Calculated properties

According to DFT-r2SCAN, Ba5Bi3O11 (space group Amm2, No. 38) has a states at the Fermi level per eV per atom of its element (Ba 5d) of 0.004, a states at the Fermi level per eV per atom of its element (Bi 6s) of 0.038, a states at the Fermi level per eV per atom of its element (Bi 6p) of 0.009 and a states at the Fermi level per eV per atom of its element (O 2p) of 0.029.
According to DFT-r2SCAN, NiPt2Zr (space group I4/mmm, No. 139) has a density of states within about 0.2 eV of the Fermi level of 0.501 states/eV per atom, a mean Fermi velocity of 3.804 10⁵ m/s, a shear modulus (Hill average) of 90.43 GPa, a Young's modulus (Hill average) of 238.6 GPa, an elastic constant C11 of 290.9 GPa and an elastic constant C12 of 184.4 GPa.
At the DFT-HSE06 level, the V_F defect in cubic potassium antimony hexafluoride (remark: By its imaginary polar vibration the perfect crystal would distort at 0 K, and these numbers are for the undistorted form) shows a transition level above valence band (+1/0) of 4.68 eV, a transition level below conduction band (+1/0) of 3.11 eV, a transition level above valence band (0/-1) of 5.59 eV and a transition level below conduction band (0/-1) of 2.20 eV.
According to r2SCAN+U, BaBi3Fe3O16Sr6 (space group I4mm, No. 107) has a largest spin moment within a sphere of 3.73 μB.
According to r2SCAN+rVV10, Bi5In5Sn2 (space group C2/m, No. 12) has a bulk modulus of 46 GPa.
According to DFT-r2SCAN, Co3P4Ru3Sc (space group P-6m2, No. 187) has an electrons per atom (filled shells, P 3p) of 3.6 and a band centre from the Fermi level (filled shells, P 3p) of -5.41 eV.
At the DFT-r2SCAN level, In2Ta3S6 (space group P-62m) shows a magnetic moment of 0.0 μB per atom.
According to DFT-r2SCAN, CrPt2Rh (space group I-4m2, No. 119) has a calculated band gap of 0.0 eV.
At the DFT-r2SCAN level, BaSc(BO3)2 (space group C2/c) shows an electron density of states mass of 1.4 m_e, an effective density of conduction states at 300 K of 4.1e+19 per cm³, a distance to the next conduction band of its spin of 0.07 eV, a hole mass of 5.4 m_e, a hole density of states mass of 3.3 m_e and an effective density of valence states at 300 K of 1.5e+20 per cm³.
According to DFT-r2SCAN, Al18Co8Mn9Ni (space group C2/m, No. 12) has a calculated band gap of 0.0 eV.
At the DFT (LDA) level, AlHS2 (space group R3m, No. 160) shows a volume of 16 Å³ per atom.
At the DFT-r2SCAN level, B5CaF3O7 (space group Cmc2_1, No. 36) shows a field gradient Vzz (Ca) of 0.31 ×10²¹ V/m², a field gradient's asymmetry (Ca) of 0.96, a quadrupole coupling size (Ca) of 0.305 MHz and a highest NQR line (Ca) of 0.059 MHz.
At the DFT-HSE06 level, HfZrB4 (space group P6/mmm) (-1% biaxial strain in the (10-10) plane) shows a volume of 10 Å³ per atom.
At the DFT-r2SCAN level, Ga2Hf2Ir (space group P4/mnc, No. 128) shows a states at the Fermi level of 0.13 per eV per atom.
At the r2SCAN+rVV10 level, Br2GaNa (space group P4/mmm, No. 123) shows an energy above hull of 119 meV/atom, a cohesive energy of 2.90 eV/atom and a density of 3.75 g/cm³.
At the DFT-r2SCAN level, the BaCu2Pd3(10-11) surface (space group P6/mmm, No. 191) (BaPd2-terminated, with Cu beneath) shows a work function of 3.2 eV.
According to DFT-r2SCAN, CaFPZn (space group P4/nmm, No. 129) has an isochoric specific heat at 298 K of 0.582 J/(g K).
According to DFT-r2SCAN, the Ge3SSc5(10-10) surface (space group P6_3/mcm, No. 193) (Ge-terminated, with Sc beneath) has a surface energy of 1.5 J/m².
According to DFT-r2SCAN, ThTiSi3 (space group P63/mmc) has a field gradient Vzz (Th) of 1.43 ×10²¹ V/m², a field gradient's asymmetry (Th) of 0.00, a quadrupole coupling size (Th) of 108 MHz, a highest NQR line (Th) of 32.3 MHz, a field gradient Vzz (Ti) of -2.73 ×10²¹ V/m² and a field gradient's asymmetry (Ti) of 0.00.
At the r2SCAN shifted to the HSE06 gap level, F6IrTl3 (space group Immm, No. 71) shows an onset of direct absorption at 1 per μm of 3.49 eV, a calculated onset above band gap of 0.15 eV, an onset of direct absorption at 10 per μm of 5.88 eV, a direct absorption at 589 nm of 0.00 per μm and an efficiency of an ideal solar cell 0.5 μm thick by direct absorption of 1.3 %.
According to r2SCAN+rVV10, Cd2GeSe4 (space group I-4, No. 82) has a calculated least direct gap of 1.42 eV.
According to DFT-HSE06, the O_i defect in trigonal yttrium oxide fluoride has a transition level above valence band (+2/0) of 1.23 eV and a transition level below conduction band (+2/0) of 5.42 eV.
According to DFT-r2SCAN, CaNiGa3Ge (space group I4mm) has a mean Bader basin volume (Ca) of 12.9 Å³, a mean Bader basin volume (Ni) of 15.6 Å³, a mean Bader basin volume (Ga) of 17.6 Å³ and a mean Bader basin volume (Ge) of 23.6 Å³.
According to HSE06+SOC, n-type conduction in Ba2Se2Te (space group I4/mmm, No. 139) has a highest power factor over relaxation time (600 K) of 25 ×10¹⁰ W/(m K² s) and a highest power factor over relaxation time (900 K) of 52 ×10¹⁰ W/(m K² s).
At the r2SCAN+U level, SrV4O9 (space group P4/n) shows a mean Bader charge (Sr) of 1.68 e, a mean Bader charge (V) of 2.10 e and a mean Bader charge (O) of -1.12 e.
At the r2SCAN+U level, Na6MnO4 (space group P63mc) shows a Curie Weiss temperature of -2.1 K.
At the r2SCAN+SOC level, AgAsS2 (space group C2/c, No. 15) shows a valence spin splitting of 0.00 meV, a valence spin splitting coefficient α of 0.00 eV Å, a conduction spin splitting of 0.00 meV and a conduction spin splitting coefficient α of 0.00 eV Å.
At the DFT-HSE06 level, CoCr4NiS8 (space group F-43m, No. 216) shows a calculated least direct gap of 1.77 eV.
According to r2SCAN+U, PbCoGeO4 (space group P63) (remark: the magnetic order is undecided) has a magnetic moment of 0.0 μB per atom.
According to DFT-r2SCAN, EuInPd (space group P-62m, No. 189) has a formation energy of -0.8 eV per atom.
According to DFT-r2SCAN, La2Mg9Y (space group R-3m, No. 166) has a reflectance (450 nm) of 60 %, a reflectance (550 nm) of 65 %, a reflectance (633 nm) of 66 % and a reflectance (650 nm) of 66 %.
At the r2SCAN with HSE06 band edges level, the v_O defect in O8SnSrV2 (space group C2/c, No. 15) (8f site at (0.23, 0.23, 0.21), most favorable growth conditions for the defect) shows a formation energy with Fermi level in mid gap of 1.25 eV.